Sc6Ni7Al16 (Fm-3m) by DFT-r2SCAN → average net Bader charge per Sc atom 1.36 e, average net Bader charge per Ni atom -3.16 e, average net Bader charge per Al atom 0.88 e
Rb₃Sb₂Br₉ (P3̄m1), conduction electrons by r²SCAN + SOC → S (600 K, doping 1e+18 cm⁻³) -639 μV/K, S (600 K, doping 1e+19 cm⁻³) -441 μV/K, S (600 K, doping 1e+20 cm⁻³) -244 μV/K, S (600 K, doping 1e+21 cm⁻³) -61 μV/K